Within r2SCAN, SrMg2ZnGa [I4mm] is found to have a wavelength of the reflectance dip of 410 nm and a dip reflectance of 49 %.
NiZnSi [P4/nmm] was studied in r2SCAN, where its Fermi-level density of states equals 0.47 per eV per atom.
Within r2SCAN+rVV10, C2H8MnN10 [P2_1] is found to have a nearest-neighbour bond length d(N–H) of 1.02 Å, a nearest-neighbour bond length d(C–H) of 1.09 Å, a nearest-neighbour N–N distance of 1.16 Å and a nearest-neighbour bond length d(Mn–N) of 2.17 Å.
antiperovskite Ti3InC [Pm-3m] was studied in PBEsol, where its frequency of the highest optical mode at Γ in the computed cell equals 661.7 cm-1, its isotropic Poisson ratio (VRH) equals 0.240, its vL (polycrystal) equals 6.943 km s⁻¹, its polycrystalline transverse sound velocity equals 4.060 km s⁻¹ and its Debye temperature (elastic) equals 545.7 K.